DFT results

Ga3AlP2Sb2 [Pmm2]; PBE; volume of the unit cell (8 atoms): 201.5 Å³
RbInGeCl6 [P-1, #2]; r2SCAN; volume of the unit cell: 564.7 Å³; number of formula units Z: 2; volume per atom: 31.37 Å³
Ti2VBi [P4/mmm, #123]; HSE06; volume of the unit cell (4 atoms): 69.88 Å³
InSnBi [F-43m]; r2SCAN; volume of the unit cell (12 atoms): 405.9 Å³
PbBi2Te4 [R-3m, #166]; HSE06+D3; volume of the unit cell (hexagonal axes): 682.7 Å³; number of atoms in the cell: 21
KCrMoF7 [P2_1/m, #11]; PBE; volume of the unit cell (20 atoms): 412.8 Å³
o-silicon diphosphide [Pbam, #55]; r2SCAN+rVV10; volume of the unit cell: 495.8 Å³; number of formula units Z: 8
ZnV2O6 [Pbcn]; r2SCAN; volume of the unit cell: 361.1 Å³; number of formula units Z: 4
TaCrB4 [P6/mmm]; r2SCAN; volume of the unit cell (6 atoms): 51.60 Å³
MgRhGe [P4/nmm, #129]; r2SCAN; volume of the unit cell: 101.6 Å³; number of formula units Z: 2
2H-gallium monoarsenide; LAK; volume of the unit cell (Z = 2): 95.74 Å³
melilite-type Sr2MgGe2O7; r2SCAN+rVV10; volume of the unit cell: 351.8 Å³; number of formula units Z: 2; volume per atom: 14.66 Å³
TaGeSe2 [P6_3/mmc, #194]; r2SCAN; volume of the unit cell: 176.9 Å³; number of atoms in the cell: 8
Pb2STe [P4/mmm]; WC; volume of the unit cell: 119.1 Å³; number of formula units Z: 1; volume per atom: 29.77 Å³
TiWAl6 [C2/m, #12]; EAM (force field) (remark: doubtful: it relaxed to a cell whose proportions differ from the given one's by over 8%); volume of the unit cell (16 atoms): 269.2 Å³
Sc5Ni2Au [I4/mcm, #140]; r2SCAN; volume of the unit cell: 609.0 Å³; number of formula units Z: 4
samarium orthochromite [Pnma, #62]; revPBE; volume of the unit cell (20 atoms): 234.4 Å³; volume per atom: 11.72 Å³
Cu3Hf2Nb2O12 [Pn-3, #201]; r2SCAN+U; volume of the unit cell (Z = 2): 441.2 Å³
Pt2Al3 [P-3m1, #164]; PW91; volume of the unit cell (5 atoms): 82.34 Å³
CsSCN [Pnma]; vdW-DF2; volume of the unit cell (Z = 4): 442.4 Å³
Ti2Mg [I4/mmm, #139]; HISS; volume of the unit cell (6 atoms): 112.0 Å³
PbZnSeTe [P2/m]; SOGGA; volume of the unit cell (Z = 2): 200.1 Å³; volume per atom: 25.01 Å³
Fe2CoGe [Cmcm]; r2SCAN; volume of the unit cell (Z = 4): 194.7 Å³
Na5Li3Ti2S8 [C2/c]; r2SCANh; volume of the unit cell: 1487 Å³; number of atoms in the cell: 72
Sn3GeSe8 [P2/m]; PET-MAD-S 1.6+D3(BJ) (machine-learned potential); volume of the unit cell: 303.2 Å³; number of formula units Z: 1
Ba2CuO2F2 [I4/mmm, #139]; WC; volume of the unit cell: 220.7 Å³; number of atoms in the cell: 14; volume per atom: 15.77 Å³
BaNi3Si [P4/nmm, #129]; r2SCAN; volume of the unit cell: 170.4 Å³; number of atoms in the cell: 10
Co2MnSe4 [Fd-3m, #227]; r2SCAN; volume of the unit cell: 1055 Å³; number of atoms in the cell: 56
ordered Mg0.2Hg0.4Zn0.4Se [I-4m2, #119]; MACE-MPA-0 (machine-learned potential); volume of the unit cell: 543.4 Å³; number of atoms in the cell: 20
ordered Mg0.4Cd0.6S [R-3m, #166]; optB88-vdW; volume of the unit cell (hexagonal axes, 30 atoms): 585.4 Å³
RhPt2Zn [C2/m, #12]; HSE06; volume of the unit cell (8 atoms): 114.1 Å³; volume per atom: 14.27 Å³
Y7Te2 [Pnma, #62]; r2SCAN+rVV10; volume of the unit cell (36 atoms): 1116 Å³; volume per atom: 30.99 Å³